## Rb2PbP4O12 (space group I-4)
r²SCAN results
electron density-of-states effective mass: 2.9 m_0
conduction band effective density of states Nc at 300 K: 1.2e+20 per cm³
CB1–CB2 separation: 0.31 eV
effective mass of a hole (m*h): 1.8 m_0
hole DOS mass mdh: 1.7 m_0
hole effective density of states (Nv) at 300 K: 5.4e+19 per cm³

## ordered Hf₀.₅Zr₀.₅O₂ (space group P2₁)
r²SCAN results
bulk elastic modulus: 196 GPa

## CSe₂ (space group Cmce), at 4.5 GPa
rVV10 results
calculated smallest valence-to-conduction band gap at the same k-point: 1.047 eV

## Ga₁₂Mg₃Sn (space group P4/mmm)
r²SCAN results
perceptual lightness L*: 96
a* coordinate in CIELAB color space: 0.00
b* (CIELAB color): 0.00
CIELAB chroma: 0.00

## Na6VH8 (space group Fm-3m)
r²SCAN results
zz component of the Na electric-field-gradient tensor in its principal axis system: 1.31 ×10²¹ V/m²
electric field gradient asymmetry η at the sodium nucleus: 0.60
modulus of the sodium nuclear quadrupole coupling e²Qq/h: 3.29 MHz
highest-frequency Na NQR line: 1.74 MHz
zz component of the V electric-field-gradient tensor in its principal axis system: -0.012 ×10²¹ V/m²
electric field gradient asymmetry η at the vanadium nucleus: 0.00

## AlEuSr₂ (space group P4mm)
HISS results
elastic constant C13: 11.46 GPa
elastic constant C33: 25.02 GPa
elastic constant C44: 14.84 GPa
largest local magnetic moment (spin contribution): 7.063 μB
Poisson's ratio (Hill): 0.192
aggregate compressional wave velocity VP: 3.189 km s⁻¹

## LaPtSi₂ (space group Cmcm)
r²SCAN results
ρ (I ∥ a) at 300 K: 16 μΩ·cm
ρ (I ∥ b) at 300 K: 34 μΩ·cm
resistivity ρc at T = 300 K: 16 μΩ·cm

## Ca₂Ir₃Sn (space group R-3m)
r²SCAN results
real part of the dielectric function at 633 nm: -16
Im(ε) at 633 nm: 20